Calculated properties

## TiCoSi [Pnma], -2.4% biaxial strain in the (001) plane, other dimensions held
MGGAC results
theoretical band gap: 0.00 eV

## Al6Ge5 [R-3c], at 600 K
DFT-r2SCAN results
frequency below which heat is carried in 100 nm grains (50%): 50 cm-1
frequency below which heat is carried in 100 nm grains (90%): 118 cm-1

## intermetallic Ca₁₂Cu₅In [Immm]
DFT-r2SCAN results
plasma frequency: 2.00 eV
rms Fermi velocity: 2.64 ×10⁵ m/s
resistivity times mean free path: 35.9 ×10⁻¹⁶ Ω m²
lowest plasma frequency: 1.81 eV
highest plasma frequency: 2.18 eV
resistivity times mean free path along best axis: 31.7 ×10⁻¹⁶ Ω m²

## Zr2Ni3Rh3 [Pmmm]
DFT-r2SCAN results
bulk modulus: 202 GPa

## monoclinic SiP₂O₇
r²SCAN shifted to the HSE06 gap results
refractive index at 589 nm (along b): 1.59
refractive index at 589 nm (along c): 1.60
refractive index at 589 nm (along a): 1.61

## La₅Mo₂O₁₂ (lanthanum molybdenum oxide) [C2]
r²SCAN+U results
bulk modulus: 136 GPa

## Zr2CoRhSb2 [Pm]
r²SCAN shifted to the HSE06 gap results
refractive index at 589 nm (along b): 5.20
refractive index at 589 nm (at 21° from a): 5.24
refractive index at 589 nm (at 31° from c): 5.26

## foordite (SnNb₂O₆), -1.2% uniaxial strain along [100]
DFT-PBEsol results
energy relative to the unstrained cell: 0.763 meV/atom
uniaxial stress, positive in tension: -1.554 GPa